First-principles data

DFT-PBEsol run on niobium monotelluride [Fm3̄m] (remark: the magnetic order is undecided) finished: total magnetic moment per formula unit = 0.00 μB
DFT (r2SCAN) run on Ni₃Ba₃As₄ [C2/c] finished: magnetic moment = 0.00 μB per formula unit
DFT (r2SCAN) run on CrPbO₃ [Pm3̄m] (remark: not the ground state) finished: net moment per formula unit = 2.0 μB
r2SCAN+rVV10 run on Sn₂FeSr₃O₉ [P3̄m1] finished: total spin moment per formula unit = 4.00 μB
DFT (LDA) run on AgVOSe [Pmm2] (remark: another spin order may be lower) finished: magnetic moment per formula unit = 1.69 μB
TASK run on Mo₂Br₇Cl [Cm] (remark: another spin order may be lower) finished: magnetic moment = 2.0 μB/formula unit
HSE12 run on perovskite strontium ferrate(IV) finished: total spin moment per formula unit = 4.0 μB
r2SCAN0 run on TaPt₇Pd₈F₄₈ [P1̄] (remark: the magnetic order is undecided) finished: total magnetic moment = 15.00 μB/formula unit
DFT (r2SCAN) run on Ru₄NdKP₄ [C2/m] (remark: 4f moments left out) finished: net moment per formula unit = 0.00 μB
DFT (r2SCAN) run on Ti5VCrBi [Amm2] finished: net magnetic moment = 0.77 μB per formula unit
DFT (r2SCAN) run on Ir₂Rh₆Sc [Immm] (remark: the magnetic order is undecided) finished: net magnetic moment per formula unit = 1.08 μB
r2SCAN+U run on Tl3CaCu2F9 [C2] finished: magnetic moment per formula unit = 0.00 μB
r2SCAN+D4 run on Ta₂ZrTe₆ [P3̄1m] finished: magnetic moment = 0.00 μB per formula unit
hybrid DFT (HSE06) run on TiTaO4 [P21/c] (remark: other calculations of this phase find no net moment) finished: net moment = 1.00 μB per formula unit
DFT (r2SCAN) run on TaMnLa₂O₆ [P2₁/c] finished: magnetic moment per formula unit = 4.0 μB
DFT-PBEsol run on Mg2In [I4/mmm] finished: total magnetic moment = 0.00 μB/formula unit